Simulation summary

Compound & Symmetry & Case & Theory & Remark & Result & experimental value \\
\hline
K2SeBr6 & Fm-3m & - & r2SCAN+rVV10 & - & average Bader volume per K atom 23.1 Å³; average Bader volume per Se atom 15.4 Å³; average Bader volume per Br atom 36.0 Å³ & - \\
PtTi$_3$B$_4$ & #47 & at the lattice parameters of V$_3$PtB$_4$ & GGA-PBEsol & - & electronic DOS in a window of about ±0.2 eV centered on the Fermi energy 0.376 states/eV per atom & - \\
ZnCd$_2$HgMg$_4$Sb$_{16}$ & #1 & - & strained cells' levels (r2SCAN, without spin-orbit coupling) & - & hole deformation potential 3.0 eV & - \\
Al$_3$InAs$_3$Sb & #5 & neutral As antisite on the Al site (next to 2 As and 2 Sb), 48-atom cell, chemical potentials of the pure elements & r2SCAN+rVV10 & doubtful: it includes the strain energy of another functional's geometry & defect formation energy 2.20 eV & - \\
Au$_4$Cu$_2$Sr$_3$ & #12 & - & r²SCAN & - & plasma energy ħω_p 4.95 eV; rms Fermi velocity ⟨v_F²⟩^(1/2) 8.38 ×10⁵ m/s; product of resistivity and mean free path 17.4 ×10⁻¹⁶ Ω m²; ω$_p$,min 3.78 eV; highest plasma frequency ω$_p$ in any direction 5.54 eV; resistivity scaling figure of merit ρλ for the best axis 14.2 ×10⁻¹⁶ Ω m² & - \\
BaZnO & I4/mmm & - & r²SCAN & - & mean atomic volume 22.9 Å³/atom & - \\
filled skutterudite Ru$_4$CeAs$_{12}$ & - & temp. 600 K & r²SCAN & - & cubic force at classical thermal amplitudes (% of harmonic) 20; % of heat-carrying phonon scattering from 4ph processes 11; coherences' conductivity κ$_C$ as a percentage of total lattice thermal conductivity 8 & - \\
Ga6NP3As2 & Pm & - & GGA-PBEsol & - & mean atomic volume 19.2 Å³/atom & - \\
CrSc$_3$Mg$_2$S$_8$ & #166 & - & r²SCAN & - & average electron effective mass 1.50 m₀ & - \\
Hf$_3$InN$_2$ & #194 & neutral In vacancy, indium chemical potential at its upper limit & r²SCAN & - & defect formation energy without geometry optimisation 3.09 eV & - \\
aragonite-type strontium carbonate & - & O vacancy, 8d: 0.09, 0.03, 0.82 & DD-RSH-CAM & - & (2+/1+) level relative to the valence band maximum 3.49 eV; (2+/1+) level's depth below the conduction band minimum 5.93 eV; (1+/0) level relative to the valence band maximum 4.51 eV; (1+/0) level's depth below the conduction band minimum 4.91 eV; (0/1-) level relative to the valence band maximum 7.67 eV; (0/1-) level's depth below the conduction band minimum 1.76 eV & - \\
BaMn$_2$As$_2$ (barium manganese arsenide) & #139 & (101) surface plane, half a plane of Ba termination above Mn, from the bulk band edges & HSE & - & surface electron affinity χ 1.70 eV & - \\
AlB2-type yttrium disilicide & - & uniaxially strained by +1.6% along [0001], zero transverse strain & SOGGA & - & lowest optical-branch frequency at the BZ center (negative for an imaginary mode) 137.5 1/cm & - \\
Zn$_5$Pt$_2$Y$_4$ & #10 & - & r²SCAN & - & spectral width of the indefinite-permittivity range 0.00 eV; average interband ε₂ between 800 and 2500 nm 42 & - \\
PbBeF4 & Pnma & - & r2SCAN+rVV10 shifted to the HSE06 gap & - & refractive index in the long-wavelength limit 1.62; clamped-ion dielectric permittivity ε(∞) 2.63; optical constant n at 589 nm 1.64; Δn (long-wavelength limit) 0.016; optical birefringence at 589 nm 0.018; Abbe coefficient 50 & PbBeF4 (phase not stated): refractive index = 1.62 (at 589 nm, greatest principal value) \\
BaSnF4 & Cmcm & - & r²SCAN & - & average partial charge on barium by Bader partitioning 1.72 e; average partial charge on tin by Bader partitioning 1.57 e; average partial charge on fluorine by Bader partitioning -0.82 e & - \\